SevenNet-0 (machine-learned potential) predicts that EuLuV2Se8 [I-4m2] has a highest zone-centre vibration of the computed cell of 342.3 cm⁻¹ and an energy of mixing from EuVSe4 and LuVSe4 in the I41/amd structure of 4.923 meV/atom.
MACE-MPA-0 (machine-learned potential) gives RbNa2 [P-3m1] a highest zone-centre vibration of the computed cell of 83.92 cm⁻¹.
LAK predicts that Ag3Pb [Pm-3m] has a highest zone-centre vibration of the computed cell of 105.0 cm⁻¹.
PET-MAD-S 1.6 (machine-learned potential) gives CuAgIn5Sn [P4mm] (1 + 1 superlattice) a highest zone-centre vibration of the computed cell of 132.2 cm⁻¹.